At the DFT-r2SCAN level, tetragonal La2Ni4AuSn3 (space group P-4m2) shows a R(450 nm) of 42 %, a R(550 nm) of 47 %, a R(633 nm) of 56 % and a R(650 nm) of 57 %.

According to DFT-r2SCAN, tetragonal SrMg12 (space group I4/mmm) has a R(450 nm) of 85 %, a R(550 nm) of 85 %, a R(633 nm) of 84 % and a R(650 nm) of 84 %.